DFT-r2SCAN run on Rb2PaNp3O12 (P1, No. 1) finished: [111]-direction electron mass = 2.2 m_e
r2SCAN+rVV10 run on MnVSe4 (C2/m, No. 12) finished: ΔEf = -0.8 eV per atom
DFT-r2SCAN run on SrPtAgGa2 (P4/nmm, No. 129) finished: interband ε2 at 0.5 eV = 74, interband ε2 at 0.75 eV = 53, interband ε2 at 1 eV = 37, interband ε2 at 1.25 eV = 29, interband ε2 at 1.5 eV = 21, interband ε2 at 2 eV = 13
DFT-PBEsol run on Ba2Au3Ge (Pmm2, No. 25) finished: frequency of the lowest Γ-point optical mode (negative values denote imaginary frequencies) = 46.20 1/cm
HSE06 + spin-orbit coupling run on Sr5Te4Se (I4/mmm), holes finished: Seebeck coefficient α for a doping density of 1e+18/cm³ at 300 K = 425 uV/K, Seebeck coefficient α for a doping density of 1e+19/cm³ at 300 K = 238 uV/K, Seebeck coefficient α for a doping density of 1e+20/cm³ at 300 K = 93 uV/K, Seebeck coefficient α for a doping density of 1e+21/cm³ at 300 K = 27 uV/K
DFT-HSE06 run on Cs3Rb2VF9 (P-1, No. 2) finished: computed bandgap energy = 3.4 eV
r2SCAN+U run on Ba2Pt2O5 (P21/m) finished: ρ_calc = 8.22 g/cm3, energy relative to competing phases = 150 meV per atom
DFT-r2SCAN run on PaFeAl2 (Cmcm, No. 63) finished: net magnetization = 0.0 Bohr magnetons per atom
DFT-r2SCAN run on CaVOS2 (C2/m) finished: calcium electric field gradient (Vzz) = 1.49 ×10²¹ V/m², asymmetry parameter η of the Ca EFG tensor = 0.44, absolute value of the nuclear quadrupole coupling constant of calcium = 1.47 MHz, highest ν_NQR(Ca) = 0.309 MHz, oxygen electric field gradient (Vzz) = -1.51 ×10²¹ V/m²
DFT-r2SCAN run on GaAlO3 (Pna21), at 600 K finished: a-axis lattice thermal conductivity of a single 100 nm grain = 2.8 W m⁻¹ K⁻¹, lattice thermal conductivity along the b axis within a single 100 nm grain = 2.2 W m⁻¹ K⁻¹, c-axis lattice thermal conductivity of a single 100 nm grain = 2.4 W m⁻¹ K⁻¹
DFT-HSE06 run on Au8Sb(100) surface (I4/mmm, No. 139), 8.9 Å thick (remark: doubtful: it includes the strain energy of another functional's geometry) finished: surface energy σ = 0.8 J m⁻²
DFT-r2SCAN run on zinc-blende Si0.5Ge0.5, Ga–P complex (Ga_Si–P_Ge), alloy in an ordered configuration finished: relative energy of the most stable configuration found at 4.6 Å separation (q = 0, closest pair set to zero) = 0.44 eV